r²SCAN predicts that NaWN2 (space group P63/mmc, #194) has a cell volume (8 atoms) of 88.72 Å³ and a volume per atom of 11.09 Å³.
PBE predicts that NaBaVS4 (space group I-4, #82) has a cell volume (Z = 2) of 384.9 Å³.